- TaW2S4Se2 [Cm], sheet, 2 layers thick: rVV10 cleavage energy Ecl 0.51 J m-2
- CaLaPd [I4mm]: r2SCAN meta-GGA formation energy -0.49 eV per atom
- MgSiAs2(001) on a ZnSnP2(100) substrate, lattice match 3: r²SCAN+rVV10 (remark: not checked against measurements) band offset VBM(film) − VBM(substrate) -0.01 eV, band offset CBM(film) − CBM(substrate) 0.15 eV
- Ruddlesden–Popper Li2SrTa2O7 [Cmcm], evaluated at temperature T = 300 K: r2SCAN meta-GGA lattice thermal conductivity along the a axis 2.0 W/(m K), b-axis lattice thermal conductivity 5.5 W/(m K), lattice part of the thermal conductivity along c 5.4 W/(m K)
- Sr2CoMnO6 [I4/mmm]: r²SCAN+U ε″ (interband, 0.5 eV) 11, ε″ (interband, 0.75 eV) 3.7, ε″ (interband, 1 eV) 3.1, ε″ (interband, 1.25 eV) 2.2, ε″ (interband, 1.5 eV) 2.6, ε″ (interband, 2 eV) 6.3
- CoAsS(010) on an InGa3N4(010) [wurtzite (11-20)] substrate: r²SCAN+rVV10 with HSE06 band edges band offset VBM(film) − VBM(substrate) 0.40 eV, band offset CBM(film) − CBM(substrate) 0.00 eV
- Mg2ZnN2 [I4/mmm]: HSE06+SOC intrinsic thermopower at 900 K with a scattering rate proportional to the density of states -664 μV/K
- C24H18Cl4Mn2N12 [P-1]: r²SCAN+rVV10 second-order elastic constant C45 0.6 GPa, second-order elastic constant C46 0.1 GPa, second-order elastic constant C56 -0.9 GPa
- Bi2SnSe4 [R3m], (11-20) surface: r²SCAN+rVV10 surface energy σ 0.56 J m-2
- Ti3PdO [Pm-3m]: r2SCAN meta-GGA EFG Vzz (Ti) -1.52 ×10²¹ V/m², EFG asymmetry parameter η at the Ti site 0.00, modulus of the titanium nuclear quadrupole coupling e²Qq/h 9.05 MHz, highest-frequency Ti NQR line 1.94 MHz, EFG Vzz (Pd) 0.00 ×10²¹ V/m², EFG Vzz (O) 0.00 ×10²¹ V/m²
- Y2AsTe [R-3m], on the lattice of Sc2AsTe: DFT (PBEsol) frequency of the lowest Γ-point optical mode (negative values denote imaginary frequencies) 166.0 cm-1
- neodymium oxyhydride (NdHO) [F-43m]: HSE06 hybrid DFT (remark: 4f levels left out) calculated smallest direct band-gap energy Eg,dir 4.92 eV, calculated Eg (with SOC) 4.62 eV